DFT results

We ran PET-OMat-S (machine-learned potential) on orthorhombic indium aluminum arsenide In$_2$AlAs$_3$ (#44) and found that its volume of the conventional unit cell (Z = 2) is 328.6 Å³ and its volume per atom is 27.39 Å³.
We ran PBE+U on Ba2MnFeO5 (Fmmm) and found that its unit cell volume (72 atoms) is 1128 Å³.
When cubic Nb-Ru-Cu compound Nb$_2$RuCu (#225) is calculated with PET-OMat-S (machine-learned potential), the unit cell volume is 253.4 Å³ and the number of formula units Z is 4.
When rock-salt KF is calculated with r2SCAN+D3(BJ)-ATM, the unit cell volume (8 atoms) is 148.2 Å³ and the volume per atom is 18.53 Å³.
We ran r2SCAN meta-GGA on orthorhombic LiAl$_3$GeSb$_2$ (#44) and found that its cell volume V (14 atoms) is 341.3 Å³ and its volume per atom is 24.38 Å³.
We ran r2SCAN meta-GGA on hexagonal hafnium zirconium rhodium antimonide Hf$_2$Zr$_3$RhSb$_3$ (#193) and found that its volume of the unit cell (Z = 2) is 376.4 Å³ and its volume per atom is 20.91 Å³.
When hexagonal NaGeAs (#186) is calculated with PET-OMAD-S (machine-learned potential), the volume of the unit cell is 139.5 Å³ and the number of formula units Z is 2.
When rhombohedral lanthanum gadolinium nitride LaGdN$_2$ (#166) is calculated with r2SCAN meta-GGA, the volume of the conventional unit cell (hexagonal axes, 12 atoms) is 203.8 Å³.
We ran SevenNet-l3i5 (machine-learned potential) on orthorhombic titanium vanadium oxide TiVO$_4$ (#65) and found that its cell volume (12 atoms) is 126.0 Å³.
We ran HSEsol on CdCl2 (R-3m) and found that its unit cell volume (hexagonal axes) is 240.1 Å³ and its number of formula units Z is 3.
We ran HSE06 hybrid DFT on rhombohedral Pt-Ag-Sn compound PtAgSn$_6$ (#148) and found that its cell volume (hexagonal axes, Z = 3) is 602.5 Å³.
When cubic Al$_4$Sb$_3$P (#215) is calculated with PET-OMat-S+D3(BJ) (machine-learned potential), the unit cell volume is 213.1 Å³ and the number of formula units Z is 1.
We ran GGA-PBEsol on monoclinic SnCd$_3$STe$_3$ (#6) and found that its volume of the conventional unit cell (8 atoms) is 211.0 Å³ and its volume per atom is 26.37 Å³.
We ran r2SCAN meta-GGA on SiSn (P63/mmc) and found that its volume of the unit cell is 90.02 Å³ and its number of atoms in the cell is 4.
When K3LuV2O8 (P21/m) is calculated with r2SCAN meta-GGA, the volume of the unit cell (28 atoms) is 443.2 Å³ and the volume per atom is 15.83 Å³.
When Zn6S5Se (P3m1) is calculated with PET-MAD-S 1.6 (machine-learned potential), the cell volume V is 241.2 Å³ and the number of atoms in the cell is 12.